Computed values

HfWSi (Pnma) was studied in r²SCAN, where its unit cell volume equals 197.3 Å³ and its number of formula units Z equals 4.
Within TM, aluminum niobate (AlNbO4) (Pnc2, No. 30) is found to have a volume of the conventional unit cell of 121.1 Å³ and a number of atoms in the cell of 12.
Within r2SCAN+rVV10, Rb3ErAc2Se6 (C2/m, No. 12) is found to have a volume of the conventional unit cell of 810.0 Å³ and a number of atoms in the cell of 24.
Ca2HgO3 (Immm, No. 71) was studied in DFT-LDA, where its volume of the conventional unit cell (Z = 2) equals 160.4 Å³.
MgYScPt2 (I-4m2, No. 119) was studied in GGA-PBEsol, where its cell volume equals 202.9 Å³ and its number of formula units Z equals 2.
AuScS2 (R-3m, No. 166) was studied in GGA-PBE, where its cell volume (hexagonal axes, 12 atoms) equals 278.3 Å³.
Within LAK, triclinic copper tungstate is found to have a volume of the unit cell (12 atoms) of 138.0 Å³ and a volume per atom of 11.50 Å³.
Within r²SCAN, Ge9Si (Cmcm, No. 63) is found to have a unit cell volume of 918.0 Å³ and a number of formula units Z of 4.
Within GGA-PBEsol, Mn2Fe3Ge (P6_3/mmc, No. 194) is found to have a cell volume V (Z = 2) of 142.4 Å³ and a volume per atom of 11.87 Å³.
CsTlAg2Se2 (P2_1/m, No. 11) was studied in r2SCAN+rVV10, where its unit-cell volume (Z = 2) equals 337.2 Å³.
Within r2SCAN+rVV10, Cm2TeS2 (P-3m1, No. 164) is found to have a cell volume V of 137.8 Å³, a number of atoms in the cell of 5 and a volume per atom of 27.56 Å³.
NaIF2 (P6_3/mmc, No. 194) was studied in PET-MAD-S 1.6+D3(BJ) (machine-learned potential), where its unit cell volume equals 159.4 Å³, its number of atoms in the cell equals 8 and its volume per atom equals 19.93 Å³.
PdNi3Ag2Sn2 (Pm) was studied in revPBE, where its conventional cell volume equals 128.7 Å³ and its number of atoms in the cell equals 8.
Within rev-vdW-DF2, CaS2 (Pna21) is found to have a unit cell volume of 266.9 Å³, a number of atoms in the cell of 12 and a volume per atom of 22.24 Å³.
La2Rh3Ag (R-3m, No. 166) was studied in vdW-DF3-opt1, where its unit cell volume (hexagonal axes, Z = 3) equals 345.1 Å³.
Within GGA-PBEsol, CsRbLi2Se2 (P4mm, No. 99) is found to have a unit cell volume of 162.5 Å³, a number of atoms in the cell of 6 and a volume per atom of 27.08 Å³.